a dielectric-dependent hybrid + spin-orbit coupling run on interface of PbTi0.25Ge0.75O3 with NaSbO3 (substrate: SrTiO3(001)) finished: hole barrier from the first layer into the second = 1.76 eV, calculated first layer's gap = 2.62 eV, calculated second layer's gap = 3.31 eV
HSE06 + spin-orbit coupling run on GaAs0.875P0.125/AlP0.8125Sb0.1875 on AlP0.8125Sb0.1875(001) finished: hole barrier from the first layer into the second = 0.447 eV, calculated first layer's gap = 1.493 eV, calculated second layer's gap = 1.586 eV
HSE06 + spin-orbit coupling run on interface of Hg0.3125Mg0.6875Se0.6875Te0.3125 with In0.3125Al0.6875As0.3125Sb0.6875 (substrate: GaSb(110)) finished: hole barrier from the first layer into the second = -1.070 eV, calculated first layer's gap = 1.616 eV, calculated second layer's gap = 1.346 eV
HSE06 + spin-orbit coupling run on interface of Ge with In0.1875Al0.25Ga0.5625As (substrate: Ge(110)) finished: hole barrier from the first layer into the second = 0.642 eV, calculated first layer's gap = 0.716 eV, calculated second layer's gap = 1.444 eV
a dielectric-dependent hybrid + spin-orbit coupling run on β-Ga2O3/β-Al0.25Ga1.75O3 on β-Al0.25Ga1.75O3(001) (remark: this method failed a lab check: barrier for holes) finished: hole barrier from the first layer into the second = 0.013 eV
a dielectric-dependent hybrid + spin-orbit coupling run on interface of β-Al0.5In0.25Ga1.25O3 with β-Al1.5In0.25Ga0.25O3 (substrate: β-Al0.5In0.25Ga1.25O3(010)) (remark: this method failed a lab check: barrier for holes) finished: hole barrier from the first layer into the second = 0.269 eV
HSE06 + spin-orbit coupling run on interface of In0.4375Al0.3125Ga0.25P with In0.6875Al0.3125P (substrate: GaAs(001)) finished: hole barrier from the first layer into the second = -0.082 eV, calculated first layer's gap = 2.147 eV, calculated second layer's gap = 2.137 eV
a dielectric-dependent hybrid + spin-orbit coupling run on interface of K0.5Ag0.5SbO3 with CaSnO3 (substrate: SrTiO3(001)) finished: hole barrier from the first layer into the second = 1.206 eV, calculated first layer's gap = 1.165 eV, calculated second layer's gap = 5.189 eV